orthorhombic La2HfO5 (No. 62), at 600 K by DFT (r2SCAN) => wavenumber below which modes carry 50% of the heat in a polycrystal with 100 nm grains 60 1/cm, wavenumber below which modes carry 90% of the heat in a polycrystal with 100 nm grains 177 1/cm
orthorhombic Ca5As4 (No. 64), at 300 K by r2SCAN+rVV10 => wavenumber below which modes carry 50% of the heat in a polycrystal with 100 nm grains 59 1/cm, wavenumber below which modes carry 90% of the heat in a polycrystal with 100 nm grains 155 1/cm
SrB2S4 (P21/c), at 600 K by DFT (r2SCAN) => wavenumber below which modes carry 50% of the heat in a polycrystal with 100 nm grains 59 1/cm, wavenumber below which modes carry 90% of the heat in a polycrystal with 100 nm grains 322 1/cm
orthorhombic CsIO3 (No. 31), at 300 K by DFT (r2SCAN) => wavenumber below which modes carry 50% of the heat in a polycrystal with 100 nm grains 40 1/cm, wavenumber below which modes carry 90% of the heat in a polycrystal with 100 nm grains 93 1/cm
orthorhombic Zn2VN3 (No. 36), at 600 K by DFT (r2SCAN) => wavenumber below which modes carry 50% of the heat in a polycrystal with 100 nm grains 81 1/cm, wavenumber below which modes carry 90% of the heat in a polycrystal with 100 nm grains 236 1/cm
cubic Tl2Pt2O7 (No. 227), at 600 K by DFT (r2SCAN) => wavenumber below which modes carry 50% of the heat in a polycrystal with 100 nm grains 69 1/cm, wavenumber below which modes carry 90% of the heat in a polycrystal with 100 nm grains 317 1/cm
cubic ZrPdSn (No. 216), at 300 K by DFT (r2SCAN) => wavenumber below which modes carry 50% of the heat in a polycrystal with 100 nm grains 91 1/cm, wavenumber below which modes carry 90% of the heat in a polycrystal with 100 nm grains 163 1/cm
tavorite-type LiV(PO4)F, at 300 K by r2SCAN+U => wavenumber below which modes carry 50% of the heat in a polycrystal with 100 nm grains 90 1/cm, wavenumber below which modes carry 90% of the heat in a polycrystal with 100 nm grains 322 1/cm